[SOGGA] monoclinic Sr₃LaO₄ in C2/m, no. 12: unit-cell volume (16 atoms) = 266.1 Å³